Calculated properties

Crystal & Symmetry & Functional & Result \\
\hline
AuSiY & No. 186 & OFR2 & cell volume V (Z = 2) 121.1 Å³; volume per atom 20.19 Å³ \\
B$_{2}$Ni$_{3}$Pd & No. 6 & BEEF-vdW & cell volume 62.73 Å³; number of formula units Z 1 \\